DFT results

| crystal | symmetry | method | remark | result |
|---|---|---|---|---|
| Na2Li3CoO4 | No. 58 | r²SCAN+U | - | E above hull 0.0 meV/atom; D_calc 3.01 g/cm³ |
| AgInSn2Se6 | No. 15 | r²SCAN+rVV10 | - | E above hull 108 meV/atom; atomisation energy per atom 3.25 eV/atom; D_calc 5.42 g/cm³; E_form (SOC) -0.355 eV/atom |
| Sm2Mn3Sb4S12 | P-1 | r2SCAN | 4f levels left out | E above hull 13 meV/atom; D_calc 4.78 g/cm³; total magnetic moment without the 4f contribution 0.00 μB per formula unit; E_form (SOC) -1.021 eV/atom |
| Mg7NiO8 | No. 123 | r²SCAN+U | - | E above hull 1 meV/atom; D_calc 3.99 g/cm³ |
| C5H5CoN7O2 | No. 14 | r²SCAN+rVV10 | - | E above hull 370 meV/atom; atomisation energy per atom 4.75 eV/atom; D_calc 2.09 g/cm³ |
| C13H10BrN3O2 | No. 2 | r²SCAN+rVV10 | - | E above hull 290 meV/atom; atomisation energy per atom 5.12 eV/atom; D_calc 1.81 g/cm³ |
| FrPaBr6 | No. 166 | r²SCAN+rVV10 | - | E above hull 0.0 meV/atom; D_calc 4.72 g/cm³; E_form (SOC) -1.732 eV/atom |
| RbMgAlSb2 | No. 12 | r²SCAN+rVV10 | - | E above hull 32 meV/atom; atomisation energy per atom 2.90 eV/atom; D_calc 3.92 g/cm³; E_form (SOC) -0.504 eV/atom |